## SnZnMgSe4 (No. 82), at 300 K
r2SCAN+rVV10 results
frequency below which heat is carried in 100 nm grains (50%): 43 cm-1
frequency below which heat is carried in 100 nm grains (90%): 85 cm-1

## CuTb2Ge4O12 (No. 2), at 300 K
r2SCAN results
frequency below which heat is carried in 100 nm grains (50%): 64 cm-1
frequency below which heat is carried in 100 nm grains (90%): 233 cm-1

## K2GeAs2 (No. 72), at 300 K
r2SCAN+rVV10 results
frequency below which heat is carried in 100 nm grains (50%): 44 cm-1
frequency below which heat is carried in 100 nm grains (90%): 166 cm-1

## Zr2TeS3 (No. 12), at 300 K
r2SCAN+rVV10 results
frequency below which heat is carried in 100 nm grains (50%): 55 cm-1
frequency below which heat is carried in 100 nm grains (90%): 127 cm-1

## K2SnO2 (P212121), at 300 K
r2SCAN results
frequency below which heat is carried in 100 nm grains (50%): 41 cm-1
frequency below which heat is carried in 100 nm grains (90%): 202 cm-1

## Ag2MnSnS4 (Pmn21), at 300 K
r2SCAN results
frequency below which heat is carried in 100 nm grains (50%): 33 cm-1
frequency below which heat is carried in 100 nm grains (90%): 129 cm-1

## Al2CaP2 (No. 194), at 600 K
r2SCAN results
frequency below which heat is carried in 100 nm grains (50%): 132 cm-1
frequency below which heat is carried in 100 nm grains (90%): 224 cm-1

## CaSe2O5 (Pbcn), at 300 K
r2SCAN results
frequency below which heat is carried in 100 nm grains (50%): 49 cm-1
frequency below which heat is carried in 100 nm grains (90%): 271 cm-1

## monoclinic CuF2, at 300 K
r2SCAN results
frequency below which heat is carried in 100 nm grains (50%): 92 cm-1
frequency below which heat is carried in 100 nm grains (90%): 299 cm-1

## Mg2BaSe3 (No. 71), at 300 K
r2SCAN+rVV10 results
frequency below which heat is carried in 100 nm grains (50%): 77 cm-1
frequency below which heat is carried in 100 nm grains (90%): 201 cm-1

## OsCa3LiO6 (No. 167), at 300 K
r2SCAN results
frequency below which heat is carried in 100 nm grains (50%): 73 cm-1
frequency below which heat is carried in 100 nm grains (90%): 241 cm-1

## YPtSb (F-43m), at 600 K
r2SCAN results
frequency below which heat is carried in 100 nm grains (50%): 54 cm-1
frequency below which heat is carried in 100 nm grains (90%): 136 cm-1

## TaFeTe3 (No. 11), at 300 K
r2SCAN+rVV10 results
frequency below which heat is carried in 100 nm grains (50%): 45 cm-1
frequency below which heat is carried in 100 nm grains (90%): 84 cm-1

## RbCl (Pm-3m), at 300 K
r2SCAN+rVV10 results
frequency below which heat is carried in 100 nm grains (50%): 59 cm-1
frequency below which heat is carried in 100 nm grains (90%): 114 cm-1

## Ca2MnGaO5 (Pnma), at 600 K
r2SCAN+U results
frequency below which heat is carried in 100 nm grains (50%): 81 cm-1
frequency below which heat is carried in 100 nm grains (90%): 402 cm-1

## Au2TeS (No. 8), at 600 K
r2SCAN+rVV10 results
frequency below which heat is carried in 100 nm grains (50%): 37 cm-1
frequency below which heat is carried in 100 nm grains (90%): 82 cm-1

## calcite-type FeBO3, at 300 K
r2SCAN+U results
frequency below which heat is carried in 100 nm grains (50%): 152 cm-1
frequency below which heat is carried in 100 nm grains (90%): 296 cm-1

## AlIn4AgSe8 (No. 111), at 600 K
r2SCAN+rVV10 results
frequency below which heat is carried in 100 nm grains (50%): 36 cm-1
frequency below which heat is carried in 100 nm grains (90%): 69 cm-1

## SmPS4 (No. 142), at 300 K
r2SCAN results
frequency below which heat is carried in 100 nm grains (50%): 37 cm-1
frequency below which heat is carried in 100 nm grains (90%): 81 cm-1

## Ba2AuScO6 (Fm-3m), at 600 K
r2SCAN results
frequency below which heat is carried in 100 nm grains (50%): 81 cm-1
frequency below which heat is carried in 100 nm grains (90%): 202 cm-1

## Al2PbO4 (No. 40), at 600 K
r2SCAN results
frequency below which heat is carried in 100 nm grains (50%): 201 cm-1
frequency below which heat is carried in 100 nm grains (90%): 604 cm-1

## SrMn2P2O8 (No. 148), at 300 K
r2SCAN+U results
frequency below which heat is carried in 100 nm grains (50%): 104 cm-1
frequency below which heat is carried in 100 nm grains (90%): 511 cm-1

## Ba2H3Br (No. 164), at 300 K
r2SCAN results
frequency below which heat is carried in 100 nm grains (50%): 60 cm-1
frequency below which heat is carried in 100 nm grains (90%): 97 cm-1

## GdB3O6 (C2/c), at 300 K
r2SCAN results
frequency below which heat is carried in 100 nm grains (50%): 125 cm-1
frequency below which heat is carried in 100 nm grains (90%): 669 cm-1

## Ba5Nd8Mn4O21 (I4/m), at 300 K
r2SCAN+U results
frequency below which heat is carried in 100 nm grains (50%): 75 cm-1
frequency below which heat is carried in 100 nm grains (90%): 342 cm-1

## Zn2TiO4 (Fd-3m), at 300 K
r2SCAN results
frequency below which heat is carried in 100 nm grains (50%): 91 cm-1
frequency below which heat is carried in 100 nm grains (90%): 277 cm-1

## LiGdP4O12 (C2/c), at 300 K
r2SCAN results
frequency below which heat is carried in 100 nm grains (50%): 62 cm-1
frequency below which heat is carried in 100 nm grains (90%): 328 cm-1

## spinel ZnY2S4, at 600 K
r2SCAN results
frequency below which heat is carried in 100 nm grains (50%): 53 cm-1
frequency below which heat is carried in 100 nm grains (90%): 130 cm-1

## VAlInF6 (No. 149), at 300 K
r2SCAN+U results
frequency below which heat is carried in 100 nm grains (50%): 115 cm-1
frequency below which heat is carried in 100 nm grains (90%): 301 cm-1

## BiIn2Se4I (Pnma), at 300 K
r2SCAN+rVV10 results
frequency below which heat is carried in 100 nm grains (50%): 29 cm-1
frequency below which heat is carried in 100 nm grains (90%): 73 cm-1

## BaGaSnH (P3m1), at 300 K
r2SCAN results
frequency below which heat is carried in 100 nm grains (50%): 64 cm-1
frequency below which heat is carried in 100 nm grains (90%): 99 cm-1

## ilmenite-type MgSnO3 (R-3), at 300 K
r2SCAN results
frequency below which heat is carried in 100 nm grains (50%): 100 cm-1
frequency below which heat is carried in 100 nm grains (90%): 282 cm-1